Simulation summary

We ran PBEsol+DMFT on hexagonal chromium titanium aluminum carbide (TiCr2AlC2) in P6_3/mmc (under 5 GPa) and found that its electronic specific heat coefficient is 15.288 mJ/(mol K²).

We ran PBEsol+DMFT on orthorhombic Sc2TiSe4 in Cmmm and found that its electronic specific heat coefficient is 23.002 mJ/(mol K²).

We ran PBEsol+DMFT on tetragonal CaLaRu4Ge4 in P4/mmm (same cell size and shape as CaLaCo4Ge4) and found that its electronic specific heat coefficient is 17.10 mJ/(mol K²).

When MnGaAl in P42/mmc is calculated with PBEsol+DMFT, the electronic specific heat coefficient is 22.791 mJ/(mol K²).

Experiment gives Sr2RuO4 (K2NiF4 type, I4/mmm) at ambient pressure a Sommerfeld coefficient of 38.01 mJ/(mol K²). When layered perovskite Sr2RuO4 in I4/mmm (at 5 GPa) is calculated with PBEsol+DMFT, the electronic specific heat coefficient is 16.730 mJ/(mol K²).

When orthorhombic Nb2B in Pnnm is calculated with PBEsol+DMFT, the electronic specific heat coefficient is 5.874 mJ/(mol K²).

We ran PBEsol+DMFT on TaMo2 in Fd-3m (on the lattice of TaV2) and found that its electronic specific heat coefficient is 9.768 mJ/(mol K²).

When the orthorhombic WMoGe4 (010) surface in Cmmm (film thickness 4.1 Å) is calculated with PBEsol+DMFT, the electronic specific heat coefficient is 21.684 mJ/(mol K²).

When Ta3Mo2WB6 in C2 is calculated with PBEsol+DMFT, the electronic specific heat coefficient is 10.66 mJ/(mol K²).

When the tetragonal PrRh2Si2 (100) surface in I4/mmm (film thickness 4.0 Å) is calculated with PBEsol+DMFT, the electronic specific heat coefficient is 7.100 mJ/(mol K²).

When tetragonal Ru2CoNi2Al5 in P4/mmm is calculated with PBEsol+DMFT, the electronic specific heat coefficient is 16.15 mJ/(mol K²).

We ran PBEsol+DMFT on hexagonal Ta2VC in P6_3/mmc and found that its electronic specific heat coefficient is 15.272 mJ/(mol K²).

We ran PBEsol+DMFT on the rhombohedral VTi3C3N (11-20) surface in R3m (film thickness 4.5 Å) and found that its electronic specific heat coefficient is 9.488 mJ/(mol K²).

We ran PBEsol+DMFT on La2NiCuSi4 in Amm2 (+2.4% biaxial strain in the (001) plane) and found that its electronic specific heat coefficient is 5.312 mJ/(mol K²).

When L12 TaCo3 in Pm-3m is calculated with PBEsol+DMFT, the electronic specific heat coefficient is 11.412 mJ/(mol K²).

We ran PBEsol+DMFT on tetragonal TiCo4Ge3 in I4/mmm and found that its electronic specific heat coefficient is 48.232 mJ/(mol K²).